First-principles data

Calculations on NaGaH4 in Cmcm with DFT-r2SCAN yield a D_calc of 2.06 g/cm3, an energy above the convex hull of competing phases of -17 meV per atom and an atomisation energy per atom of 2.37 eV per atom.
With DFT-r2SCAN, we obtain for Bi₂CaSn in P4/mmm, No. 123 a formation energy from the elements of -0.37 eV per atom.